Simulation summary

- TcBe2 in P63/mmc: r2SCAN volume of the conventional unit cell (12 atoms) 115.8 Å³
- Pd$_{2}$Au$_{3}$In$_{8}$ in No. 65: r2SCAN volume of the conventional unit cell (26 atoms) 567.1 Å³, volume per atom 21.81 Å³
- Mg$_{2}$Ni$_{2}$Al$_{3}$ in No. 12: r2SCAN volume of the conventional unit cell 215.9 Å³, number of formula units Z 2
- TiMo$_{2}$S$_{3}$Se$_{3}$ in No. 8: rVV10 volume of the conventional unit cell 364.4 Å³, number of formula units Z 2
- Co5Ag3 in Cmmm: PET-OMat-S (machine-learned potential) volume of the conventional unit cell 216.6 Å³, number of atoms in the cell 16, volume per atom 13.53 Å³
- TaPt$_{3}$Zn$_{2}$ in No. 123: PBEsol volume of the conventional unit cell 87.74 Å³, number of atoms in the cell 6, volume per atom 14.62 Å³
- L12 FeNi$_{3}$ in No. 221: PBE volume of the conventional unit cell (Z = 1) 44.41 Å³
- BeGaAsI in I-4m2: HSE06+D3 volume of the conventional unit cell (16 atoms) 380.3 Å³, volume per atom 23.77 Å³
- AlV$_{3}$O$_{9}$ in No. 15: r2SCAN volume of the conventional unit cell 756.1 Å³, number of atoms in the cell 52, volume per atom 14.54 Å³
- ThPO in P-3m1: r2SCAN volume of the conventional unit cell 125.4 Å³, number of formula units Z 2, volume per atom 20.90 Å³
- LaIr2B2C in I4/mmm: r2SCAN volume of the conventional unit cell 157.6 Å³, number of formula units Z 2
- Hg2Pb4SeTe5 in P3m1: PBEsol volume of the conventional unit cell 481.3 Å³, number of formula units Z 1
- In$_{2}$GaP$_{3}$ in No. 119: PET-MAD-S 1.6 (machine-learned potential) volume of the conventional unit cell (12 atoms) 285.6 Å³
- Pd2AuIn in Fm-3m: LDA volume of the conventional unit cell (16 atoms) 255.0 Å³
- SmMgCuAs$_{2}$ in No. 186: r2SCAN volume of the conventional unit cell (10 atoms) 221.3 Å³, volume per atom 22.13 Å³
- Fe$_{5}$Co$_{4}$Pt in No. 123: r2SCAN volume of the conventional unit cell (10 atoms) 119.6 Å³, volume per atom 11.96 Å³
- LaSc15In32O72 in P3: r2SCAN volume of the conventional unit cell (Z = 1) 1501 Å³, volume per atom 12.51 Å³
- Sc$_{4}$PdAg in No. 65: HISS+SOC volume of the conventional unit cell (Z = 2) 259.5 Å³, volume per atom 21.62 Å³
- SrMg5As4 in P-3m1: PET-OMat-S+D3(BJ) (machine-learned potential) volume of the conventional unit cell 224.0 Å³, number of atoms in the cell 10
- AuGaSTe in Cc: PBEsol volume of the conventional unit cell 394.7 Å³, number of formula units Z 4
- PbBi$_{4}$Te$_{4}$S$_{3}$ in No. 164: optB86b-vdW volume of the conventional unit cell (Z = 1) 368.6 Å³
- Ba$_{3}$Sn$_{2}$PbO$_{9}$ in No. 164: r2SCAN volume of the conventional unit cell 219.5 Å³, number of atoms in the cell 15
- La6As2S in C2/m: SevenNet-l3i5 (machine-learned potential) (remark: doubtful: it relaxed to a cell whose proportions differ from the given one's by over 8%) volume of the conventional unit cell 556.8 Å³, number of formula units Z 2, volume per atom 30.93 Å³
- PtTi$_{4}$Al$_{5}$ in No. 83: r²SCAN-L volume of the conventional unit cell 156.9 Å³, number of formula units Z 1
- Ca$_{3}$Hf$_{3}$Ge$_{2}$C$_{2}$ in No. 115: r2SCAN volume of the conventional unit cell (Z = 1) 195.8 Å³
- In$_{2}$TeSe in No. 8: vdW-DF-C09 volume of the conventional unit cell 781.2 Å³, number of formula units Z 6
- normal spinel Mg$_{2}$TiO$_{4}$: rigid-ion Morse (force field) volume of the conventional unit cell (Z = 8) 605.3 Å³
- Ti$_{2}$Se in No. 194: rev-vdW-DF2 volume of the conventional unit cell (Z = 2) 104.1 Å³, volume per atom 17.35 Å³
- IrReAs$_{2}$Te$_{2}$ in No. 4: r²SCAN+rVV10 volume of the conventional unit cell (12 atoms) 243.0 Å³
- TiTaC2 in P-3m1: OFR2 volume of the conventional unit cell 127.5 Å³, number of formula units Z 3
- ordered Hf$_{0.5}$Ti$_{0.5}$S$_{0.5}$SeTe$_{0.5}$ in No. 6: r²SCAN+D3(BJ) volume of the conventional unit cell (6 atoms) 147.8 Å³
- AlB$_{3}$As$_{4}$ in No. 12: r²SCAN+D3(BJ) volume of the conventional unit cell (32 atoms) 500.9 Å³